{"compound": "GaZn4Mg", "space_group": "F-43m, cubic", "method": "r²SCAN", "interband part of Im ε(ω) at a photon energy of 3 eV": 7.6, "interband part of Im ε(ω) at a photon energy of 5 eV": 1.5}